Calculated properties

Task: estimate the r2SCAN+rVV10 result for C3H5Cl3MnN2 [C2/c].
Answer: electron effective mass 10.00 m_e

Task: estimate the r2SCAN+rVV10 result for monoclinic AgAlP₂S₆ [C2].
Answer: electron effective mass 0.45 m_e